Simulation summary

| Crystal | Space group | Theory | Result |
|---|---|---|---|
| zinc aluminum telluride | P-42m, #111 | r²SCAN | unit-cell volume (Z = 1) 215.5 Å³ |
| Bi2Sb2S2Te3Se | Cm, #8 | rVV10 | unit-cell volume 622.6 Å³; number of formula units Z 2; volume per atom 31.13 Å³ |